Simulation summary

Within r2SCAN+U shifted to the HSE06 gap, CdMn2TiO6 (R3) is found to have a zero-frequency electronic refractive index of 2.54, a high-frequency dielectric constant of 6.47, a refractive index at a wavelength of 589 nm of 3.65, a birefringence Δn at long wavelengths of 0.099, a refractive-index anisotropy at 589 nm of 0.555 and an E_onset (direct absorption, α = 1/μm) of 2.08 eV.
Within r²SCAN, LaAu₂Ga₂ (I4/mmm, tetragonal) is found to have a La 5d contribution to N(EF) in states per eV per La atom of 0.72, a La 4f contribution to N(EF) in states per eV per La atom of 0.11, an Au 5d contribution to N(EF) in states per eV per Au atom of 0.098, a Ga 4s contribution to N(EF) in states per eV per Ga atom of 0.036 and a Ga 4p contribution to N(EF) in states per eV per Ga atom of 0.38.
Within r2SCAN+U, Sr₂MnIrO₆ (I4/m, tetragonal) is found to have a formation energy from the elements of -2.22 eV/atom.
Within HSE, ordered Cd₀.₇₅Zn₀.₂₅Te₀.₂₅S₀.₇₅ (Pmm2, orthorhombic) is found to have a density of 4.956 g/cm3, a ⟨dNN⟩ of 2.492 Å, a lattice constant a of 4.220 Å, a lattice parameter b of 8.328 Å, a lattice constant c of 5.972 Å and a mean nearest-neighbour (NN) distance of sulfur for a coordination number of 4 of 2.532 Å.
Within r²SCAN, Ca₂PtSnO₆ (P2₁/c, monoclinic) is found to have a calculated smallest direct band-gap energy Eg,dir of 1.62 eV and a calculated electronic band gap Eg with SOC included of 1.53 eV.
Na₃Li₃CoCl₈ (R-3m, rhombohedral) was studied in r2SCAN+U, where its energy above the convex hull equals 9 meV/atom and its density equals 2.36 g/cm3.
Within HSE06 with spin–orbit coupling, holes in Mg₂CdTe₃ (Cc, monoclinic) is found to have a thermopower at 900 K for a doping level of 1e+18 cm⁻³ of 668 μV/K, a thermopower at 900 K for a doping level of 1e+19 cm⁻³ of 470 μV/K, a thermopower at 900 K for a doping level of 1e+20 cm⁻³ of 276 μV/K and a thermopower at 900 K for a doping level of 1e+21 cm⁻³ of 105 μV/K.
cubic TiC(100) on top of trigonal Te(10-10) was studied in r2SCAN+rVV10, where its minimum distance across the interface d_min equals 2.56 Å and its interfacial dipole shift equals -0.14 eV.
CaLa₂MgFe (P4/mmm, tetragonal) was studied in r²SCAN, where its DOS at EF equals 0.63 per eV per atom.
The complex formed by an Y vacancy and substitutional Ge on the Y site (V_Y–Ge_Y) in cubic yttrium sesquioxide (Ia-3, cubic) was studied in HSE (remark: Ge_Y–v_Y(-4) may not be converged), where its metastable trap level Et − Ev (-4/-3) equals 4.25 eV and its metastable trap depth Ec − Et (-4/-3) equals 1.41 eV.
CaTiN₂ (P4/nmm, tetragonal) was studied in r²SCAN (remark: elastically unstable), where its second-order elastic constant C11 equals 168 GPa, its second-order elastic constant C12 equals 191 GPa, its second-order elastic constant C13 equals 88.3 GPa, its second-order elastic constant C33 equals 218 GPa, its second-order elastic constant C44 equals 63.1 GPa and its second-order elastic constant C66 equals 125 GPa.
Within r2SCAN+rVV10, P63/mmc TlInS2(0001) on R-3m NaInS2(10-11) is found to have a W_sep of 0.525 J/m^2, a minimum distance across the interface d_min of 2.64 Å and an interfacial dipole shift of 0.0364 eV.
Na4AuIBrCl (P2/m) (-1.6% uniaxial strain along [001]) was studied in HSE, where its calculated electronic band gap equals 2.90 eV.
Within r²SCAN, LaRh4Si4 (I4/m) is found to have a formation energy from the elements of -0.81 eV/atom.
LaNi₂P₂ (I4/mmm, tetragonal) (biaxially strained by -1% in the (001) plane) was studied in HSE, where its mean density of states in a window of roughly ±0.2 eV centred on EF equals 0.423 states/eV per atom.
Sr2Au3Zn4Al (P-4m2) was studied in r²SCAN, where its main component Vzz of the EFG tensor at Sr equals 2.49 ×10²¹ V/m², its ηQ(Sr) equals 0.01, its absolute value of the nuclear quadrupole coupling constant of strontium equals 18.4 MHz, its highest Sr NQR frequency equals 3.06 MHz, its main component Vzz of the EFG tensor at Al equals -1.63 ×10²¹ V/m² and its ηQ(Al) equals 0.00.